1. Ag1 Se3 Sr1 Y1 (Cmcm), Br replacing Se (5-fold site), 1 in 18: r2SCAN-L (remark: doubtful: it includes the strain energy of another functional's geometry) substitution energy 0.86 eV
2. Cs2Mn(SO4)F3 (P21/c): r2SCAN+U V_zz at the S nucleus 3.31 ×10²¹ V/m², EFG asymmetry parameter η at the S site 0.70, magnitude of the S quadrupole coupling constant 5.55 MHz, highest zero-field quadrupole resonance frequency of the S nuclei 2.99 MHz
3. Fm-3m CaF2(110) on Pnnm CaBr2(110), fit 2: r2SCAN+rVV10 with HSE06 band edges valence band lineup (CaF2 measured from CaBr2) -2.94 eV, conduction band lineup (CaF2 measured from CaBr2) 0.666 eV
4. KS2O3 (Cc), Cl on O's site, site 4a at 0.12 0.06 0.44: DD-RSH-CAM (remark: further charges may be stable) ε(-/+) − E_v 3.63 eV, E_c − ε(-/+) 3.78 eV